rhombohedral BS | r²SCAN+D4 | average volume per atom 13.6 Å^3/atom
Na2BCl5 [Cm] | r²SCAN+rVV10 | average volume per atom 26.0 Å^3/atom